DFT results

rhombohedral MnSe$_2$O$_7$ (No. 148) by r2SCAN+U → unit cell volume (hexagonal axes, Z = 3) 493.5 Å³
ZnGeN2 (Pna21) by r²SCAN → cell volume V (Z = 8) 362.6 Å³
AlGa2N3 (P3m1) by LDA → cell volume (6 atoms) 64.97 Å³, volume per atom 10.83 Å³
rhombohedral YKF$_2$I$_2$ (No. 160) by optB88-vdW → volume of the conventional unit cell (hexagonal axes, Z = 3) 498.6 Å³